{"formula": "coesite (silica)", "xc": "r²SCAN", "shortest bond length from Si to its first coordination sphere [Å]": 1.599, "longest Si–X distance (X = first-shell neighbor) [Å]": 1.625}